Calculated properties

Formula  Symmetry  Functional  Remark  Result
cubic perovskite KZnF₃  -  AM05  -  volume of the conventional unit cell (Z = 1) 68.03 Å³
BaMnSi  Cmcm, no. 63  r²SCAN+rVV10  -  volume of the conventional unit cell 360.0 Å³; number of atoms in the cell 12
cubic Laves phase LaIr₂  -  MACE-MPA-0 (machine-learned potential)  -  volume of the conventional unit cell (24 atoms) 465.8 Å³
Cr₄ZrMo₃N₈  Cm, no. 8  PET-OMat-S (machine-learned potential)  -  volume of the conventional unit cell 303.8 Å³; number of formula units Z 2
Cu₂InBi₃  Amm2, no. 38  r²SCAN  -  volume of the conventional unit cell 294.1 Å³; number of formula units Z 2
LaMn₄As₁₂  Im3̄, no. 204  r²SCAN  -  volume of the conventional unit cell (34 atoms) 652.1 Å³; volume per atom 19.18 Å³
ThGd  Pm-3m  GGA-PBEsol  not the ground state  volume of the conventional unit cell 60.65 Å³; number of formula units Z 1
Ba₂Ca₃O₅  P3̄m1, no. 164  r²SCAN  -  volume of the conventional unit cell 1302 Å³; number of atoms in the cell 80
LaYC4  Cmmm  HSE  -  volume of the conventional unit cell 185.8 Å³; number of atoms in the cell 12
ZnSnSbP  Cc, no. 9  r²SCAN  -  volume of the conventional unit cell 427.0 Å³; number of atoms in the cell 16
Sc₇PI₁₂  R3̄, no. 148  r²SCAN+rVV10  -  volume of the conventional unit cell (hexagonal axes, 60 atoms) 1893 Å³; volume per atom 31.55 Å³
Heusler Ni₂NbGa  -  r²SCAN  -  volume of the conventional unit cell (16 atoms) 209.0 Å³
In₂GaP₂As  P3̄m1, no. 164  PET-OMat-S (machine-learned potential)  -  volume of the conventional unit cell 123.8 Å³; number of formula units Z 1
K₂InBiI₄Br₂  P1, no. 1  PET-OMat-S (machine-learned potential)  -  volume of the conventional unit cell (10 atoms) 461.7 Å³
Ba2MgSe3  Immm  r²SCAN  -  volume of the conventional unit cell (12 atoms) 375.0 Å³; volume per atom 31.25 Å³
Sr2TiSnO6  I4/m  optB88-vdW  -  volume of the conventional unit cell (Z = 2) 260.2 Å³
TiAgNiGa  F4̄3m, no. 216  GGA-PBEsol  -  volume of the conventional unit cell (16 atoms) 226.4 Å³
Ca₂MnGeO₆  P2₁/c, no. 14  r²SCAN+U  -  volume of the conventional unit cell 207.2 Å³; number of formula units Z 2
CdZnSe₂  P4̄m2, no. 115  GGA-PBEsol  -  volume of the conventional unit cell 100.1 Å³; number of atoms in the cell 4
Ag₃Al₂GaS₆  P31m, no. 157  vdW-DF3-opt2  -  volume of the conventional unit cell (Z = 1) 222.1 Å³
MgTe  Pmmn, no. 59  r²SCAN+D3(BJ)  -  volume of the conventional unit cell (12 atoms) 416.2 Å³
TiPdNiAu  I4̄m2, no. 119  PET-OMat-S (machine-learned potential)  -  volume of the conventional unit cell 117.4 Å³; number of atoms in the cell 8
KMg₂Zn₂P₃  R3̄m, no. 166  LAK  -  volume of the conventional unit cell (hexagonal axes) 523.9 Å³; number of formula units Z 3
CdSbScS4  I-4  PET-OMAD-S (machine-learned potential)  -  volume of the conventional unit cell 370.0 Å³; number of atoms in the cell 14